Calculated properties

| crystal | space group | case | functional | remark | frequency of the lowest Γ-point optical mode (negative values denote imaginary frequencies) [cm^-1] |
|---|---|---|---|---|---|
| tetragonal Ba2IrO4 | I4/mmm | - | PBEsol | - | 94.85 |
| hexagonal Ag2CoSn | P6_3/mmc | - | r2SCAN | doubtful | -80.85 |
| orthorhombic Co6PtNi | Pmm2 | - | MACE-MPA-0 (machine-learned potential) | - | 88.66 |
| monoclinic Hf2Zr4B3C | C2 | - | PET-OMAD-S (machine-learned potential) | - | 74.74 |
| monoclinic V2Se5 | P2_1/m | - | r²SCAN+D3(BJ) | - | -105.6 |
| Cs4TlI4Cl | I4 | +1.6% uniaxial strain along [100], other dimensions held | PBEsol | - | 23.82 |
| monoclinic Mg2Sc2MoWO8 | C2/m | under uniaxial strain of -1.5% in the [010] direction | r2SCAN | not the ground state | -267.0 |
| tetragonal MgHgSn2P4 | I-4 | under uniaxial strain of +1.6% in the [001] direction | r2SCAN | - | 52.77 |